Computed values

VPb2I6 (C2/m) / rVV10 / unit-cell volume: 719.1 Å³ / number of atoms in the cell: 18 / volume per atom: 39.95 Å³
Lu2TaC2Sb (P6_3/mmc) / r2SCAN / unit cell volume (12 atoms): 195.1 Å³
GeHf2O6 (C2) / MACE-MPA-0+D3(BJ) (machine-learned potential) / conventional cell volume (Z = 2): 304.4 Å³
Zn4GaAl5S12 (P1) / HSE06 / unit cell volume (22 atoms): 481.4 Å³
CaCu2 (Imma) / PBEsol / conventional cell volume: 212.8 Å³ / number of atoms in the cell: 12
Rh10SnPb (C2/m) / r2SCAN / unit cell volume: 356.8 Å³ / number of atoms in the cell: 24
CuNi7 (Fm-3m) / MACE-MPA-0 (machine-learned potential) / unit cell volume (32 atoms): 352.8 Å³
CoAsO4 (Imma) / r2SCAN+U / volume of the conventional unit cell: 249.8 Å³ / number of atoms in the cell: 24 / volume per atom: 10.41 Å³
Hf3TiPd2 (P4mm) / HSE06 / cell volume: 111.6 Å³ / number of atoms in the cell: 6
Ta4C3P (R-3m) / LDA / unit-cell volume (hexagonal axes, Z = 3): 288.3 Å³
FePt9 (P-6m2) / PET-OMat-S (machine-learned potential) / cell volume: 153.9 Å³ / number of formula units Z: 1 / volume per atom: 15.39 Å³
Y5Te8 (C2/m) / r2SCAN+rVV10 / unit-cell volume (Z = 2): 924.8 Å³